{"compound": "P3221 SiO2(01-11) on P-4m2 AlInP2(100) [zincblende (110)]", "method": "r2SCAN+rVV10 with HSE06 band edges", "E_v(SiO2) - E_v(AlInP2) [eV]": -3.16, "E_c(SiO2) - E_c(AlInP2) [eV]": 2.52}
{"compound": "tungsten diselenide (0001)/magnesium bromide (0001) junction", "method": "r2SCAN+rVV10 with HSE06 band edges", "E_v(WSe2) - E_v(MgBr2) [eV]": 2.81, "E_c(WSe2) - E_c(MgBr2) [eV]": -1.23}
{"compound": "AlGaAs2(100) [zincblende (110)]/hafnium disulfide (0001) junction", "method": "r2SCAN+rVV10 with HSE06 band edges", "E_v(AlGaAs2) - E_v(HfS2) [eV]": 1.18, "E_c(AlGaAs2) - E_c(HfS2) [eV]": 1.09}
{"compound": "zinc selenide (110)/ScAlN2(110) [wurtzite (10-10)] junction", "method": "r2SCAN+rVV10 with HSE06 band edges", "E_v(ZnSe) - E_v(ScAlN2) [eV]": 0.907, "E_c(ZnSe) - E_c(ScAlN2) [eV]": -0.962}
{"compound": "Pmc21 ScAlN2(110) [wurtzite (10-10)] on P4/nmm PbClF(001)", "method": "r2SCAN+rVV10 with HSE06 band edges", "E_v(ScAlN2) - E_v(PbClF) [eV]": 0.95}
{"compound": "gadolinium indate (10-10)/boron phosphide (100) junction", "method": "r2SCAN+rVV10 with HSE06 band edges", "remark": "4f levels left out", "E_v(GdInO3) - E_v(BP) [eV]": -2.61, "E_c(GdInO3) - E_c(BP) [eV]": -1.02}
{"compound": "P-4m2 CdZnTe2(001) [zincblende (100)] on Fm-3m Li2Se(110)", "method": "r2SCAN+rVV10 with HSE06 band edges", "E_v(CdZnTe2) - E_v(Li2Se) [eV]": 1.38, "E_c(CdZnTe2) - E_c(Li2Se) [eV]": -0.76}
{"compound": "P4/nmm TmOI(001) on Fd-3m Ge(100)", "method": "r2SCAN+rVV10 with HSE06 band edges", "remark": "4f levels left out", "E_v(TmOI) - E_v(Ge) [eV]": -2.17, "E_c(TmOI) - E_c(Ge) [eV]": 1.17}
{"compound": "Pnma Bi2S3(100) on I-42m Cu2HgGeS4(001)", "method": "r2SCAN+rVV10 with HSE06 band edges", "E_v(Bi2S3) - E_v(Cu2HgGeS4) [eV]": -1.11}
{"compound": "F-43m CuI(110) on Fm-3m Ar(110)", "method": "r2SCAN+rVV10 with HSE06 band edges", "E_v(CuI) - E_v(Ar) [eV]": 5.52, "E_c(CuI) - E_c(Ar) [eV]": -2.34}
{"compound": "HfPdSn(110)/hafnium silicate (101) junction", "method": "r2SCAN+rVV10 with HSE06 band edges", "E_v(HfPdSn) - E_v(HfSiO4) [eV]": 4.73, "E_c(HfPdSn) - E_c(HfSiO4) [eV]": -1.98}
{"compound": "BaMg2Bi2(10-11)/tin selenide (100) (Pnma) junction", "method": "r2SCAN+rVV10 with HSE06 band edges", "E_v(BaMg2Bi2) - E_v(SnSe) [eV]": 1.15, "E_c(BaMg2Bi2) - E_c(SnSe) [eV]": 0.741}